Computed values

beta-ammonium lithium sulfate (Pna21), (110)-oriented surface, O termination above 2 H, from the bulk band edges by r2SCAN meta-GGA => surface ionization energy 6.81 eV